DFT results

Within DFT (r2SCAN), crystalline Ti$_{3}$TaN$_{4}$ on a hafnium silicate substrate, with 4.5 O/nm² at the interface (remark: a learned potential made the glass) is found to have a vacuum work function of the electrode cleaved from the insulator of 5.723 eV.
crystalline Ti$_{3}$AlN$_{4}$ on a hafnium oxide substrate, with 7 O/nm² at the interface was studied in DFT (r2SCAN) (remark: a learned potential made the glass), where its vacuum work function of the electrode cleaved from the insulator equals 6.084 eV.
Within DFT (r2SCAN), CoRu on amorphous ZrO2 (remark: a learned potential made the glass) is found to have a vacuum work function of the electrode cleaved from the insulator of 4.467 eV and a rigid work of separation of 2.009 J m⁻².
Within DFT (r2SCAN), crystalline HfW on a zirconia substrate, with 2 O/nm² at the interface (remark: a learned potential made the glass) is found to have a vacuum work function of the electrode cleaved from the insulator of 4.053 eV and a rigid work of separation of 4.191 J m⁻².